First-principles data

delafossite copper indium oxide in R-3m, No. 166, temperature: 300
functional: r2SCAN+U
largest principal value of the r2SCAN+U BTE lattice thermal conductivity tensor at 300 K: 38.21 W/(m·K)
average lattice thermal conductivity of the isotopically pure crystal at 300 K (BTE, r2SCAN+U): 31.34 W/(m·K)
four-phonon contribution to the total scattering rate of heat-carrying phonons at 300 K (BTE, r2SCAN+U): 11.5 %
phonon mean free path at 50% cumulative lattice thermal conductivity at 300 K (BTE, r2SCAN+U): 171.9 nm
BTE-calculated LTC along the a axis at 300 K using r2SCAN+U: 26.80 W/(m·K)
lattice thermal conductivity along the b axis at 300 K (BTE, r2SCAN+U): 26.80 W/(m·K)

ZnFeO2 in P-4m2, No. 115, temperature: 300
functional: r2SCAN+U
remark: without scattering by spins
largest principal value of the r2SCAN+U BTE lattice thermal conductivity tensor at 300 K: 10.58 W/(m·K)
average lattice thermal conductivity of the isotopically pure crystal at 300 K (BTE, r2SCAN+U): 9.52 W/(m·K)
BTE-calculated LTC along the a axis at 300 K using r2SCAN+U: 10.58 W/(m·K)
lattice thermal conductivity along the b axis at 300 K (BTE, r2SCAN+U): 10.58 W/(m·K)
c-axis lattice thermal conductivity at 300 K from the Boltzmann transport equation with r2SCAN+U: 7.01 W/(m·K)

Cd2NiO4 in P4122, No. 91, temperature: 300
functional: r2SCAN+U
largest principal value of the r2SCAN+U BTE lattice thermal conductivity tensor at 300 K: 4.46 W/(m·K)
average lattice thermal conductivity of the isotopically pure crystal at 300 K (BTE, r2SCAN+U): 4.20 W/(m·K)
four-phonon contribution to the total scattering rate of heat-carrying phonons at 300 K (BTE, r2SCAN+U): 8.3 %
phonon mean free path at 50% cumulative lattice thermal conductivity at 300 K (BTE, r2SCAN+U): 71.3 nm
BTE-calculated LTC along the a axis at 300 K using r2SCAN+U: 4.01 W/(m·K)
lattice thermal conductivity along the b axis at 300 K (BTE, r2SCAN+U): 4.01 W/(m·K)